We ran r2SCAN+rVV10 on Cs2(N3)Br (P4/mbm) and found that its r.m.s. amplitude of thermal vibration of Cs along the c-axis at T = 298 K is 0.146 Å, its Cs RMS displacement ⊥ c at 298 K is 0.161 Å, its r.m.s. amplitude of thermal vibration of N along the c-axis at T = 298 K is 0.177 Å, its N RMS displacement ⊥ c at 298 K is 0.157 Å, its r.m.s. amplitude of thermal vibration of Br along the c-axis at T = 298 K is 0.170 Å and its Br RMS displacement ⊥ c at 298 K is 0.155 Å.
We ran r2SCAN on W2CoB2 (Immm) and found that its rms vibrational amplitude of B in the a direction at 298 K is 0.057 Å, its rms displacement u_rms of B along [010] at T = 298 K is 0.065 Å and its r.m.s. amplitude of thermal vibration of B along the c-axis at T = 298 K is 0.066 Å.
We ran r2SCAN on NdTaO4 (C2/c) and found that its rms vibrational amplitude of Nd in the a direction at 298 K is 0.065 Å, its rms displacement u_rms of Nd along [010] at T = 298 K is 0.063 Å, its r.m.s. amplitude of thermal vibration of Nd along the c-axis at T = 298 K is 0.068 Å, its rms vibrational amplitude of Ta in the a direction at 298 K is 0.061 Å, its rms displacement u_rms of Ta along [010] at T = 298 K is 0.065 Å and its r.m.s. amplitude of thermal vibration of Ta along the c-axis at T = 298 K is 0.056 Å.
We ran r2SCAN+rVV10 on Rb3NaTh2S6 (C2/m) and found that its rms vibrational amplitude of Rb in the a direction at 298 K is 0.142 Å, its rms displacement u_rms of Rb along [010] at T = 298 K is 0.138 Å, its r.m.s. amplitude of thermal vibration of Rb along the c-axis at T = 298 K is 0.121 Å, its rms vibrational amplitude of Na in the a direction at 298 K is 0.141 Å, its rms displacement u_rms of Na along [010] at T = 298 K is 0.144 Å and its r.m.s. amplitude of thermal vibration of Na along the c-axis at T = 298 K is 0.155 Å.